Calculated properties

* Cs4Cr2S5 in P-1: r²SCAN+rVV10 cell volume 696.5 Å³, number of atoms in the cell 22
* InSb3Te6 in Cm: PBE+D3(BJ) cell volume (20 atoms) 622.2 Å³, volume per atom 31.11 Å³